HSE06 predicts that a (10-11) slab of Ga2InLa4 [No. 166] (d_slab = 4.5 Å) has a theoretical band-gap energy of 0.00 eV.